Ag2PdLa5 in Pbam by r2SCAN -> per-atom electron population of the occupied Ag(4d) states 9.7, occupied Ag 4d band center relative to the Fermi level -5.01 eV